Simulation summary

[r²SCAN] AgInS₂O₈ [C2/m], electron self-trapping: trapping energy = 0.48 eV, level below conduction band = 2.14 eV, distortion energy = 1.66 eV, hopping barrier = 0.48 eV
[r²SCAN] strontium thioaluminate [Fddd], electron self-trapping (remark: no self-trapped carrier was found): trapping energy = 0.00 eV
[r²SCAN+rVV10] Nb₂SiTe₄ [P2₁/c], electron self-trapping (remark: no self-trapped carrier was found): trapping energy = 0.00 eV
[r²SCAN] SnGa₅La₃O₁₄ [P321], self-trapped hole (STH) (remark: By its imaginary polar vibration the perfect crystal would distort at 0 K, and these numbers are for the undistorted form): trapping energy = 0.78 eV, level above valence band = 2.13 eV, distortion energy = 1.30 eV, hopping barrier = 0.33 eV
[r²SCAN] YCN₂F [P2₁/m], self-trapped hole (STH): trapping energy = 0.30 eV, level above valence band = 1.00 eV, distortion energy = 0.70 eV
[r²SCAN] Sr₂BaO₃ [Immm], self-trapped hole (STH): trapping energy = 0.24 eV, level above valence band = 0.99 eV, distortion energy = 0.75 eV, hopping barrier = 0.15 eV
[r²SCAN+rVV10] B4 magnesium selenide, electron self-trapping (remark: no self-trapped carrier was found): trapping energy = 0.00 eV
[r²SCAN] CdGa4As4S [R3m], self-trapped hole (remark: no self-trapped carrier was found): trapping energy = 0.00 eV
[r²SCAN] ordered Mg₀.₅Zn₀.₅O [Pmc2₁], electron self-trapping (remark: no self-trapped carrier was found): trapping energy = 0.00 eV
[r²SCAN] CuAu-type copper indium disulfide, electron self-trapping (remark: no self-trapped carrier was found): trapping energy = 0.00 eV
[r²SCAN+rVV10] bismuth disulfide [C2/m], self-trapped hole (STH) (remark: no self-trapped carrier was found): trapping energy = 0.00 eV
[r²SCAN+rVV10] C5H5AgClN3O3 [P21212], self-trapped hole: trapping energy = 0.68 eV, level above valence band = 1.54 eV, distortion energy = 0.86 eV, hopping barrier = 0.31 eV